| compound | symmetry | method | Sommerfeld coefficient γ [mJ/(mol K²)] |
|---|---|---|---|
| Al$_5$Ti$_2$Sc | I4/mmm, tetragonal | PBEsol with the coupling to phonons | 14.07 |
| Be$_4$Au$_3$Pd | R3, rhombohedral | PBEsol with the coupling to phonons | 8.16 |
| In$_4$LaCa$_3$ | R$\bar{3}$m, rhombohedral | PBEsol with the coupling to phonons | 16.88 |
| D022 niobium trialuminide | - | PBEsol with the coupling to phonons | 1.73 |